Computed values

At the r2SCAN+U level, U3F12·H2O (space group Cm) shows an electron effective mass along [010] of 45 m0.

At the DFT (r2SCAN) level, NaPbCuF6 (space group P312, no. 149) shows a me* in the ab plane of 6.5 m0 and a me*[001] of 4.4 m0.